Computed values

When Ba3Al2N4 [C2/c] is calculated with r²SCAN, the phonon contribution to the entropy (T = 50 K) is 31.5 J/(mol K), the phonon contribution to the entropy (T = 100 K) is 79.2 J/(mol K), the phonon contribution to the entropy (T = 200 K) is 161.1 J/(mol K), the phonon contribution to the entropy (T = 298 K) is 226.8 J/(mol K), the phonon contribution to the entropy (T = 600 K) is 364.5 J/(mol K) and the phonon contribution to the entropy (T = 1000 K) is 475.2 J/(mol K).